{"compound": "Na2PbNiO4", "space_group": "C2/c, #15", "system": "temperature: 300", "method": "r2SCAN+U", "four-phonon contribution to the total scattering rate of heat-carrying phonons at 300 K (BTE, r2SCAN+U) [%]": 10.6, "mean free path at which the normalized cumulative κ_ph reaches 0.5 at 300 K in r²SCAN+U BTE calculations [nm]": 45.6}